Formula & Symmetry & Theory & Calculated electronic band gap [eV] & experimental value \\
\hline
KNa2Cu3P2 & R-3m, no. 166 & DFT-HSE06 & 1.28 & - \\
Al2S3 & Cc, no. 9 & HSE06@PBE & 3.96 & Al2S3 (α, P61): band gap = 4.1 eV (300 K) \\
KN3 & R-3m, no. 166 & rVV10 & 3.84 & - \\
CdSi2 & P-3m1, no. 164 & DFT-PBEsol & 0.00 & - \\